Calculated properties

Within r²SCAN + SOC, mobile electrons in luzonite-type InGa3P4 [P-43m] is found to have a (PF/τ)_max (300 K, abs(S) ≥ 100 μV/K) of 6.2 ×10¹⁰ W/(m K² s). Rh1 Ta8 [I4/mmm] was studied in PBEsol + SOC, where its phonon energy at 50% accumulation of the 77 K electrical resistivity equals 14 meV.